Simulation summary

CrTiH4 (I4_1/amd) by DFT-r2SCAN → unit cell volume (Z = 4) 164.9 Å³
FeVC (P3m1) by MACE-MPA-0 (machine-learned potential) → unit cell volume 29.89 Å³, number of atoms in the cell 3
cubic potassium hexafluoroaluminate by DFT-r2SCAN → unit cell volume (Z = 4) 624.4 Å³
Ga2HfFeMn (I-4m2) by DFT-HSE06 (remark: doubtful) → unit cell volume (Z = 2) 165.9 Å³
GaIn2AsSb2 (I-4m2) by DFT (LDA) → unit cell volume (Z = 2) 356.1 Å³
Mo2NbSe2Te4 (P3m1) by r²SCAN+rVV10 → unit cell volume 226.6 Å³, number of atoms in the cell 9, volume per atom 25.17 Å³
Ba2Na5Te2 (P4/nmm) by DFT-r2SCAN → unit cell volume (Z = 4) 1597 Å³
BaNiP (P63/mmc) by DFT-PBE → unit cell volume 133.4 Å³, number of atoms in the cell 6, volume per atom 22.24 Å³